DFT results

| Compound | Symmetry | Case | Theory | Result |
|---|---|---|---|---|
| IrSbSe | P2₁/c | - | r2SCAN meta-GGA | elastic constant (C44) 74.6 GPa; elastic constant (C55) 59.9 GPa; elastic constant (C66) 86.9 GPa; elastic constant (C15) 18.5 GPa; elastic constant (C25) -7.7 GPa; elastic constant (C35) 1.0 GPa |
| Y₂ZrScP₂ | Immm | +0.8% biaxial strain in the (001) plane | WC | density of states within about 0.2 eV of the Fermi level 1.143 states/eV per atom; energy relative to the unstrained cell 1.951 meV/atom; mean in-plane stress, positive in tension 1.487 GPa |
| Y₂Sc₃S₄ | P3̄m1 | - | r2SCAN meta-GGA | width of hyperbolic range 0.00 eV; mean interband ε2 from 800 to 2500 nm 31 |
| ZnO(112̄0) with a CdF₂(110) overlayer, fit 3 | - | - | r2SCAN+rVV10 | work of separation 1.00 J/m²; shortest distance across 2.01 Å; interface dipole -0.405 eV |